Calculated properties

compound & space group & theory & remark & result \\
\hline
Al$_{0.55}$Si$_{0.45}$O$_{x}$ glass & - & r2SCAN+rVV10 & a learned potential made the glass & mass density ρ$_{m}$ 2.649 g/cm³; modulus of elasticity 97.641 GPa; mean cationic coordination number ⟨CN⟩ 4.188; average bond length 1.716 Å; ΔE$_{form}$ -3.050 eV atom⁻¹ \\
In$_{0.4}$Al$_{0.26}$Sn$_{0.21}$Zn$_{0.13}$O$_{x}$ glass & - & r2SCAN+rVV10 & a learned potential made the glass & mass density ρ$_{m}$ 5.893 g/cm³; modulus of elasticity 116.700 GPa; mean cationic coordination number ⟨CN⟩ 5.225; average bond length 2.041 Å; ΔE$_{form}$ -2.115 eV atom⁻¹ \\
Sc2Zn3 & Cmcm & DFT-r2SCAN & - & mass per unit volume 5.30 g/cm³; formation energy with respect to competing phases 34 meV atom⁻¹; cohesive energy per atom 2.87 eV atom⁻¹; total DOS at the Fermi energy 0.57 per eV per atom \\
ZnBeSe$_{2}$ & No. 92 & r2SCAN+rVV10 & - & mass per unit volume 4.71 g/cm³; formation energy with respect to competing phases 73 meV atom⁻¹; cohesive energy per atom 3.56 eV atom⁻¹ \\